- FeF<sub>4</sub> [I4<sub>1</sub>/amd, tetragonal]: a test of r2SCAN+U's magnetic order (no splitting calculated) HSE06 mean altermagnetic band splitting 0.000 eV
- SrNdCrRuO<sub>6</sub> [P2<sub>1</sub>, monoclinic]: HSE06 hybrid DFT HSE06 mean altermagnetic band splitting 0.024 eV